Calculated properties

formula, space group, functional, result
trigonal zinc fluoride (ZnF₂), P3₁21, PET-OMat-S (machine-learned potential), unit cell volume 165.9 Å³; number of formula units Z 3
orthorhombic SnGeSi₂O₈, Immm, rSCAN, unit cell volume 221.0 Å³; number of formula units Z 2; volume per atom 9.210 Å³
tetragonal CuAgCdGeTe₄, I4̄, r2SCAN, unit cell volume 486.0 Å³; number of formula units Z 2
triclinic Ba₁₈Sr₃₅ZnO₅₄, P1, r2SCAN, unit cell volume (Z = 1) 1990 Å³